DFT (r2SCAN) run on YRh₄Zn₃ in P4/mmm finished: bulk modulus B = 161 GPa
DFT (r2SCAN) run on Na₅TlSn₃ in P2₁/c finished: electric field gradient (EFG) V_zz at thallium nuclei = -11.3 ×10²¹ V/m², η_Q(Tl) = 0.41
DFT (r2SCAN) run on La₂MnRu₂ in Immm, 99Ru nuclear gamma resonance (NGR) spectrum finished: Ru isomer shift relative to Ru metal = 0.08 mm/s, Mössbauer quadrupole coupling of ruthenium = -0.87 mm/s, electric field gradient (EFG) V_zz at ruthenium nuclei = -11.2 ×10²¹ V/m², η_Q(Ru) = 0.48
r²SCAN+rVV10 run on PdAuTe₄ in P2/m finished: imaginary part of the interband dielectric function at 3 eV = 8.0, imaginary part of the interband dielectric function at 5 eV = 4.6
r²SCAN+rVV10 run on ZnCr₂O₄(100)/ScF₃(100) interface finished: work of separation = 2.01 J m⁻², minimum interfacial distance = 1.83 angstrom, interfacial dipole energy = -0.84 eV
DFT (r2SCAN) run on Ag₂CdSiTe₄ in I-42m finished: lowest optical-branch frequency at the BZ center (negative for an imaginary mode) = 28.50 cm-1
r²SCAN+rVV10 run on SbTe₃ in Pmmm finished: optical absorption per unit volume of a small spherical particle in water between 400 and 700 nm = 5.4 μm²/μm³, optical absorption per unit volume of a small spherical particle in water between 700 and 1350 nm = 1.4 μm²/μm³
DFT (r2SCAN) run on Pd₈AuSe₂ in Cm finished: C11 = 183 GPa, C12 = 135 GPa, C13 = 132 GPa, C22 = 205 GPa, C23 = 135 GPa, C33 = 154 GPa
r²SCAN+rVV10 run on Hg₂MnTa₂Se₆ in C2/m finished: electric field gradient (EFG) V_zz at manganese nuclei = 0.20 ×10²¹ V/m², modulus of the manganese nuclear quadrupole coupling e²Qq/h = 1.64 MHz, frequency of the uppermost Mn NQR line = 0.470 MHz, electric field gradient (EFG) V_zz at tantalum nuclei = -12.0 ×10²¹ V/m², η_Q(Ta) = 0.10
DFT (r2SCAN) run on Y₂NiPt₄Ga₃ in P-4m2 finished: ρλ along the worst axis = 24.2 ×10⁻¹⁶ Ω m²
DFT (r2SCAN) run on Au₂HfO₅ in P1 finished: heat of formation = -1.4 eV/atom
DD-RSH-CAM run on BaSr₄Au₂O₈ in I4/mmm, La replacing Ba (remark: further charges may be stable) finished: (−/+) CTL above the VBM = 3.44 eV, (−/+) CTL below the CBM = 0.96 eV